DFT results

Formula & Space group & Case & Functional & Remark & Highest-frequency Γ mode without LO–TO splitting [cm^-1] \\
\hline
H8Ni3P2O12 & P2_1/c & - & GGA-PBEsol & without LO-TO splitting & 3037 \\
ν-DyBO3 & - & - & r²SCAN & without LO-TO splitting & 1367 \\
HfRu2Ga & P4/mmm & - & HSE & without LO-TO splitting & 238 \\
CdSr2Br6 & P-31m & at p = 1.5 GPa & PET-OMat-S+D3(BJ) (machine-learned potential) & without LO-TO splitting & 164 \\